Computed values

crystal; space group; system; method; result
CuMnSc2Si4; Amm2, orthorhombic; (001) plane strained biaxially by -2.4%; CHGNet 0.3.0 (machine-learned potential); "elastic strain energy 13.16 meV per atom; direction-averaged in-plane stress σip (positive for tension) -6.249 GPa"
zinc-blende BP; F-43m, cubic; -2% axial strain in the [110] direction; BLYP; "elastic strain energy 5.713 meV per atom; uniaxial stress (tension positive) -7.666 GPa"